Calculations on ZnCd5Se2Te4 [P3m1] with DFT (r2SCAN) (remark: doubtful) yield a κL,c(300 K) of 3.116 W/mK.